Computed values

Within PET-MAD-S 1.6 (machine-learned potential), In₂NP (P-4m2, #115) is found to have a volume of the conventional unit cell of 80.67 Å³ and a number of formula units Z of 1.
Within r²SCAN, Sc₄AlGaN₂ (P-6m2, #187) is found to have a volume of the unit cell of 127.5 Å³ and a number of atoms in the cell of 8.
CdTlCl (P4/nmm) was studied in r²SCAN, where its unit cell volume equals 178.1 Å³, its number of atoms in the cell equals 6 and its volume per atom equals 29.68 Å³.
Within GGA-PBEsol, FeCo7 (Pmmm) is found to have a conventional cell volume of 83.86 Å³ and a number of formula units Z of 1.
Within SOGGA, ZrPtIn (P-62m, #189) is found to have a volume of the conventional unit cell (9 atoms) of 170.7 Å³ and a volume per atom of 18.96 Å³.
Cu₂ZrRuO₆ (P1, #1) was studied in r²SCAN, where its unit cell volume equals 222.2 Å³, its number of formula units Z equals 2 and its volume per atom equals 11.11 Å³.
Within r²SCAN+rVV10, magnesium thioaluminate (R-3m, #166) is found to have a unit cell volume (hexagonal axes) of 430.9 Å³ and a number of atoms in the cell of 21.
Within MS-B86bl, TaMoAu₂ (Cmmm, #65) is found to have a conventional cell volume of 131.7 Å³ and a number of formula units Z of 2.
Within PET-OMAD-S (machine-learned potential), L12 Pt3Ga (Pm-3m) is found to have a cell volume V (4 atoms) of 58.76 Å³ and a volume per atom of 14.69 Å³.
Within GGA-PBEsol, HfWC₂ (P4/mmm, #123) is found to have a conventional cell volume of 44.24 Å³ and a number of atoms in the cell of 4.
tungsten diarsenide (C2/m, #12) was studied in GGA-PBEsol, where its unit-cell volume (Z = 4) equals 200.2 Å³.
UTcC2 (Pnma) was studied in MACE-MPA-0 (machine-learned potential), where its unit cell volume (Z = 4) equals 197.4 Å³.
Within r²SCAN+rVV10, MnP-type platinum monogermanide (Pnma, #62) is found to have a unit cell volume (Z = 4) of 129.8 Å³ and a volume per atom of 16.22 Å³.
LaCu₂BiO₂Te₂ (Cm, #8) was studied in SevenNet-0 (machine-learned potential), where its cell volume equals 986.4 Å³, its number of formula units Z equals 6 and its volume per atom equals 20.55 Å³.
InAl₄Sb₂As₃ (I-4m2, #119) was studied in optB86b-vdW, where its unit-cell volume equals 537.5 Å³, its number of formula units Z equals 2 and its volume per atom equals 26.88 Å³.
rock-salt sodium fluoride was studied in revTPSS, where its volume of the unit cell (Z = 4) equals 101.6 Å³.
Within r²SCAN+rVV10, TaOF3 (P21) is found to have a volume of the conventional unit cell of 129.4 Å³ and a number of formula units Z of 2.
Within PET-MAD-S 1.6 (machine-learned potential), LaLu₃N₂Se₂F₂ (Cm, #8) is found to have a unit cell volume (20 atoms) of 378.2 Å³.
MnCo3 (R-3m) was studied in SevenNet-l3i5 (machine-learned potential), where its volume of the unit cell (hexagonal axes) equals 123.1 Å³ and its number of atoms in the cell equals 12.
RbLi₂CuSe₂ (I4mm, #107) was studied in r²SCAN, where its conventional cell volume equals 295.4 Å³, its number of atoms in the cell equals 12 and its volume per atom equals 24.62 Å³.
TiCuAl₄ (Amm2, #38) was studied in EAM (force field), where its unit-cell volume equals 193.4 Å³, its number of atoms in the cell equals 12 and its volume per atom equals 16.12 Å³.
Within r²SCAN+D3(BJ)-ATM, Ba2CaF6 (Immm) is found to have a volume of the conventional unit cell of 313.4 Å³, a number of formula units Z of 2 and a volume per atom of 17.41 Å³.
Sr₂BiTaO₆ (Amm2, #38) was studied in r²SCAN, where its unit-cell volume (Z = 2) equals 464.0 Å³.
Ag3Al (P63/mmc) was studied in GGA-PBEsol, where its unit cell volume (8 atoms) equals 129.7 Å³.
Within r²SCAN, β-platinum(IV) oxide is found to have a unit cell volume (Z = 2) of 64.26 Å³.
Within r²SCAN+rVV10, Mn₂Rh₃Sb (P-3m1, #164) is found to have a cell volume V of 88.92 Å³ and a number of atoms in the cell of 6.
Within r²SCAN, Li7Ba2 (R-3m) is found to have a conventional cell volume (hexagonal axes) of 1709 Å³, a number of formula units Z of 6 and a volume per atom of 31.65 Å³.
HfSeCl₂ (R3m, #160) was studied in r²SCAN, where its unit cell volume (hexagonal axes) equals 245.8 Å³, its number of formula units Z equals 3 and its volume per atom equals 20.48 Å³.
Within r²SCAN, Rb₃LaAc₂O₆ (C2/m, #12) is found to have a unit cell volume (24 atoms) of 500.4 Å³ and a volume per atom of 20.85 Å³.
Within r²SCAN, OsTeS (Pmn2₁, #31) is found to have a unit cell volume (6 atoms) of 116.0 Å³.
ZnCd₂S₂Se (P3m1, #156) was studied in GGA-PBEsol, where its unit cell volume equals 143.0 Å³ and its number of formula units Z equals 1.
Within PET-MAD-S 1.6 (machine-learned potential), InGaSeTe (P4₂/mcm, #132) is found to have a unit cell volume (16 atoms) of 456.6 Å³.